DFT results

According to r2SCAN, Ca2MoO5 in C2 has an elastic constant (C11) of 125 GPa, an elastic constant (C12) of 53.5 GPa, an elastic constant (C13) of 55.6 GPa, an elastic constant (C22) of 98.0 GPa, an elastic constant (C23) of 65.5 GPa and an elastic constant (C33) of 171 GPa.
According to r²SCAN with spin–orbit coupling, hole-type charge carriers in As4Ba3Si2 in C2/c (remark: The undoped crystal's own electrons and holes change the coefficient by 10 μV/K or more up to 10¹⁹ per cm³ at 900 K, and the second set's often at heavier doping and lower temperature too. Those values hang on the gap, and on giving electrons and holes the same relaxation time. r2SCAN usually makes a gap too narrow. HSE06 gives these bands a gap of 1.32 eV) has a highest power factor over relaxation time (300 K) of 13 ×10¹⁰ W/(m K² s), a highest power factor over relaxation time (600 K) of 20 ×10¹⁰ W/(m K² s) and a highest power factor over relaxation time (900 K) of 24 ×10¹⁰ W/(m K² s).
At the r²SCAN+rVV10 level, a Cu6Sn5(100)/Ti3Se4(10-10) stack shows a shortest distance across of 2.41 Å and a contact potential of 0.948 eV.
At the PBEsol level, CaLa2OPt in P4/mmm shows a lowest optical phonon at the zone centre (negative if imaginary) of 26.38 cm⁻¹.